First-principles data

According to DFT-r2SCAN, Ti$_{2}$CrN$_{3}$ (Immm) has a net moment per formula unit of 2.04 μB.
According to r2SCAN+rVV10, Cs$_{3}$OBr (P6$_{3}$/mmc) has a magnetic moment of 0.00 μB/formula unit.
At the DFT-r2SCAN level, BaLaSn$_{2}$N$_{3}$ (Cmcm) shows a net moment of 0.00 μB/formula unit.
At the DFT-r2SCAN level, sulvanite Cu$_{3}$VS$_{4}$ shows a magnetic moment of 0.00 μB/formula unit.
At the DFT-r2SCAN level, La$_{3}$Cu$_{4}$Ga$_{4}$ (Immm) shows a magnetic moment of 0.00 μB/formula unit.
At the rev-vdW-DF2 level, CdGa$_{2}$I$_{8}$ (P$\bar{3}$) shows a net moment of 0.00 μB/formula unit.
According to DFT-r2SCAN, Pt$_{3}$GaGe$_{5}$ (P3m1) has a net magnetic moment of 0.00 μB per formula unit.
According to r2SCAN+rVV10, K$_{4}$Li$_{2}$Hg$_{2}$S$_{5}$ (Fmm2) has a total spin moment per formula unit of 0.00 μB.